Computed values

With DFT (r2SCAN), we obtain for RuPt2 in Immm, no. 71 a unit cell volume (Z = 2) of 88.62 Å³. With HSEsol, we obtain for LiBaAs in P-6m2, no. 187 a unit cell volume of 78.72 Å³ and a number of formula units Z of 1.